Computed values

Cl4FTa (space group I-4) | r²SCAN+rVV10 shifted to the HSE06 gap | ordinary refractive index at 589 nm: 1.88 | index of refraction for c-polarized light (589 nm): 2.07
K2CaSi2O5(CO3) (space group P6322) | r²SCAN shifted to the HSE06 gap | ordinary refractive index at 589 nm: 1.58 | index of refraction for c-polarized light (589 nm): 1.54
AgBi3Li2Se6 (space group C2/m) | r²SCAN shifted to the HSE06 gap with spin–orbit coupling | refractive index n_b at 589 nm: 4.71 | refractive index at 589 nm at 42° to the c axis: 4.87 | refractive index at 589 nm for light polarized at 29° to a: 5.14
GeO2SSr (space group Cmcm) | r²SCAN shifted to the HSE06 gap | real part of the refractive index for E ∥ a at 589 nm: 1.94 | refractive index n_b at 589 nm: 1.98 | index of refraction for c-polarized light (589 nm): 1.95